When NiIn2Bi2 [I4mm, tetragonal] is calculated with LDA, the unit-cell volume (10 atoms) is 233.8 Å³. When Pd4CuZn5 [P4/mmm, tetragonal] is calculated with r²SCAN, the unit-cell volume (10 atoms) is 136.4 Å³. When marcasite-type nickel diantimonide is calculated with SevenNet-l3i5 (machine-learned potential), the unit-cell volume is 129.2 Å³ and the number of atoms in the cell is 6. When ScB3As4 [P-4m2] is calculated with GFN1-xTB (tight binding) (remark: doubtful: it relaxed to a cell whose proportions differ from the given one's by over 8%), the unit-cell volume is 109.4 Å³, the number of formula units Z is 1 and the volume per atom is 13.68 Å³. When SrPt2Al5 [Immm, orthorhombic] is calculated with r²SCAN, the unit-cell volume (Z = 2) is 304.2 Å³. When RbCoCr2O8 [P-1, triclinic] is calculated with r2SCAN+U, the unit-cell volume (12 atoms) is 174.5 Å³ and the volume per atom is 14.54 Å³. We ran r²SCAN on YRuSn [P-62m, hexagonal] and found that its unit-cell volume is 188.6 Å³ and its number of atoms in the cell is 9. When half-Heusler zirconium nickel tin [F-43m, cubic] is calculated with revPBE, the unit-cell volume (12 atoms) is 236.4 Å³ and the volume per atom is 19.70 Å³. We ran r²SCAN on ScZrB4 [P6/mmm, hexagonal] and found that its unit-cell volume is 61.02 Å³ and its number of formula units Z is 1. We ran r²SCAN on molybdenum monoarsenide [Cmcm, orthorhombic] and found that its unit-cell volume is 380.1 Å³ and its number of atoms in the cell is 24. We ran r²SCAN on MoON [Pmmn, orthorhombic] and found that its unit-cell volume is 72.78 Å³, its number of formula units Z is 2 and its volume per atom is 12.13 Å³. When Li2IrSi [F-43m] is calculated with PBEsol, the unit-cell volume (Z = 4) is 192.0 Å³ and the volume per atom is 12.00 Å³.